First-principles data

According to r2SCAN+D3(BJ), PdLiKCl6 [P312, trigonal] has a lowest q = 0 optical phonon frequency ν_opt (minus sign if imaginary) of 45.68 1/cm, an average high-frequency dielectric constant of 3.423 and a long-wavelength index of refraction (isotropic average) of 1.850.
At the DFT (r2SCAN) level, Au5CdAl2 [Immm] shows a CIE L* of 87, a CIELAB a* (+ red, − green) of 5, a b* coordinate in CIELAB colour space of 6 and a chroma in the CIE L*a*b* colour space of 8.
At the r2SCAN+rVV10 level, AmKFr2Cl6 [Fm-3m, cubic] shows an Am-projected spin moment magnitude from a calculation with spin-orbit coupling of 5.52 Bohr magnetons and a total spin magnetic moment with spin-orbit coupling of 5.83 μB per formula unit.
At the DFT (r2SCAN) level, Zn3Ru [I4/mmm, tetragonal] shows a Vzz at the Ru nucleus of -5.10 ×10²¹ V/m², an asymmetry parameter η of the Ru EFG tensor of 0.00, a magnitude of e²qQ/h at the Ru site of 56.7 MHz and a position of the highest-frequency peak in the ruthenium NQR spectrum of 17.0 MHz.
According to DFT (r2SCAN), Al4Co [R-3m, rhombohedral] has a lowest q = 0 optical phonon frequency ν_opt (minus sign if imaginary) of 98.96 1/cm.
At the DFT (r2SCAN) level, Au3Ag2Ba2 [Cmcm, orthorhombic] shows a mean atomic volume of 26.6 Å^3/atom.
According to DFT (r2SCAN), RhNiMn6 [P4/mmm, tetragonal] has a Vzz at the Ni nucleus of -4.30 ×10²¹ V/m², an asymmetry parameter η of the Ni EFG tensor of 0.00, a magnitude of e²qQ/h at the Ni site of 16.8 MHz, a position of the highest-frequency peak in the nickel NQR spectrum of 8.42 MHz, a Vzz at the Rh nucleus of -3.20 ×10²¹ V/m² and an asymmetry parameter η of the Rh EFG tensor of 0.00.
At the r2SCAN shifted to the HSE06 gap with spin–orbit coupling level, Zn2GeTe4 [I-42m, tetragonal] shows a refractive index extrapolated to infinite wavelength of 3.06, an electronic dielectric constant of 9.37, a 589 nm refractive index of 3.48, a birefringence in the long-wavelength limit of 0.012, a birefringence at a wavelength of 589 nm of 0.005 and a direct absorption onset at α = 1 μm⁻¹ of 1.41 eV.
At the DFT (PBEsol) level, BaCa2O3 [Immm] shows a lowest q = 0 optical phonon frequency ν_opt (minus sign if imaginary) of -107.9 1/cm, an average high-frequency dielectric constant of 4.064 and a long-wavelength index of refraction (isotropic average) of 2.016.
According to r2SCAN with HSE06's shift, a-HfSiOxNy (Hf:Si = 58:42, O:N = 94:6) (remark: a learned potential made the glass) has a computed Tauc-plot optical bandgap of 4.890 eV and a n (λ = 633 nm) of 1.888.
At the DFT (r2SCAN) level, AlGaS3 [Cc, monoclinic] shows an energy above the convex hull of 10 meV per atom, a cohesive energy of 4.08 eV per atom and a density ρ of 2.92 g/cm3.
At the DFT (r2SCAN) level, BaSr2CaTe4 [P2/m] (remark: doubtful) shows a me* of 0.37 m0.